Simulation summary

r2SCAN+rVV10 predicts that the cubic LaAlO3(110)/orthorhombic Sb2S3(101) interface has an ideal work of separation of 0.65 J/m2, a minimum distance across the interface d_min of 2.09 Å and a potential step due to the interface dipole of -0.61 eV.

r2SCAN+rVV10 predicts that the cubic PbSe(111)/high-temperature hexagonal BaAl2O4(0001) interface has an ideal work of separation of 0.937 J/m2, a minimum distance across the interface d_min of 2.41 Å and a potential step due to the interface dipole of -0.00898 eV.

r2SCAN+rVV10 gives the trigonal Ti2O(01-11)/hexagonal Hf(0001) interface an ideal work of separation of 3.53 J/m2, a minimum distance across the interface d_min of 2.35 Å and a work function of Ti2O minus that of Hf of -1.01 eV.

r2SCAN+rVV10 predicts that the hexagonal Ti2AlC(0001)/rhombohedral InF3(0001) interface (remark: this method failed a lab check: work of separation) has an ideal work of separation of 5.53 J/m2.

r2SCAN+rVV10 predicts that the cubic InP(110)/tetragonal InGaAs2(100) [zincblende (110)] interface, fit 3 has a work of separation W_sep of 0.92 J/m2, a closest atomic contact across the interface of 2.35 Å and an interface dipole barrier of -0.11 eV.

r2SCAN+rVV10 gives the hexagonal HfB2(10-11)/t-HfO2(100) interface (remark: this method failed a lab check: work of separation) an ideal work of separation of 2.00 J/m2.

r2SCAN+rVV10 gives Cmcm TaB(001) on P42/mbc SeO2(100) (remark: this method failed a lab check: work of separation) an ideal work of separation of 3.20 J/m2.

r2SCAN+rVV10 predicts that Ia-3 Y2O3(110) on Fm-3m HfO2(110) has an ideal work of separation of 3.32 J/m2, a minimum distance across the interface d_min of 2.08 Å and a potential step due to the interface dipole of -1.29 eV.

r2SCAN+rVV10 gives the tetragonal Ti5Se4(100)/CuAu-I-type MnPt(110) interface an ideal work of separation of 1.54 J/m2, a minimum distance across the interface d_min of 2.50 Å and a work function of Ti5Se4 minus that of MnPt of -0.96 eV.

r2SCAN+rVV10 gives the cubic KMgF3(110)/cubic CoAl2O4(110) interface, fit 2 an ideal work of separation of 2.12 J/m2, a minimum distance across the interface d_min of 1.92 Å and a potential step due to the interface dipole of -1.40 eV.

r2SCAN+rVV10 predicts that the Cu3Au-type VIr3(100)/tetragonal TiGa3(001) interface has an ideal work of separation of 5.86 J/m2, a minimum distance across the interface d_min of 2.59 Å and a work function of VIr3 minus that of TiGa3 of 0.93 eV.

r2SCAN+rVV10 gives the monoclinic Al2O3(100)/cubic SrTiO3(100) interface an ideal work of separation of 1.85 J/m2, a minimum distance across the interface d_min of 1.97 Å and a potential step due to the interface dipole of 0.64 eV.

r2SCAN+rVV10 gives the anti-ThCr2Si2-type Gd2BiO2(101)/orthorhombic ZnSiN2(010) interface (remark: this method failed a lab check: work of separation) an ideal work of separation of 1.86 J/m2.

r2SCAN+rVV10 gives Pt(001) on Li-ended LiAlO2(101) (γ-LiAlO2 structure) (remark: this method failed a lab check: a work of adhesion's change between two substrates) an ideal work of separation of 0.93 J/m2, an adhesion work (no more than twice the surface energy of the metal) of 0.93 J/m2 and a contact angle of 129 degrees.

r2SCAN+rVV10 gives Fm-3m NaCl(100) on I-42d CaGeN2(001) an ideal work of separation of 0.647 J/m2, a minimum distance across the interface d_min of 2.35 Å and a potential step due to the interface dipole of -0.450 eV.

r2SCAN+rVV10 gives the B1 MgO(100)/cubic PbS(100) interface, fit 2 an ideal work of separation of 0.465 J/m2, a minimum distance across the interface d_min of 2.74 Å and a potential step due to the interface dipole of -0.341 eV.